Calculated properties

crystal; symmetry; functional; hyperbolic bandwidth [eV]; mean imaginary part of the interband dielectric function from 800 to 2500 nm
tetragonal Ba2Pd4InGe3; P-4m2, #115; r²SCAN; 0.00; 39
tetragonal NiRh3Al4; P4/mmm, #123; r²SCAN; 0.00; 29
tetragonal MgZn2Ga2; I4/mmm, #139; r²SCAN; 0.43; 22
monoclinic Pd8AsTe2; C2/m, #12; r²SCAN; 0.00; 33
hexagonal Sc4GaC2S; P-6m2, #187; r²SCAN; 0.31; 12
Ca2Pd3Cu; R-3m; r²SCAN; 0.00; 30
Y3RhSn3Ge2; P-62m; r²SCAN; 0.00; 34
tetragonal Ru2AlGe; P4/mmm, #123; r²SCAN; 0.00; 5.3
tetragonal Sc5GaS4; I4/m, #87; r²SCAN; 0.00; 16
HfNi15Si4; P4/mmm; r²SCAN; 0.00; 51
tetragonal Ba2Pd4AuGa3; P-4m2, #115; r²SCAN; 0.00; 34
monoclinic PdCu6Zn2; C2/m, #12; r²SCAN; 0.00; 21